1. NiHo2B4O10 [P21/c]: r2SCAN+U square root of the per-axis mean-square displacement (MSD) of Ho at 298 K 0.055 angstrom, square root of the per-axis mean-square displacement (MSD) of Ni at 298 K 0.058 angstrom, square root of the per-axis mean-square displacement (MSD) of B at 298 K 0.058 angstrom, square root of the per-axis mean-square displacement (MSD) of O at 298 K 0.062 angstrom
2. cubic Laves phase Co2Nb: r2SCAN meta-GGA square root of the per-axis mean-square displacement (MSD) of Nb at 298 K 0.075 angstrom, square root of the per-axis mean-square displacement (MSD) of Co at 298 K 0.064 angstrom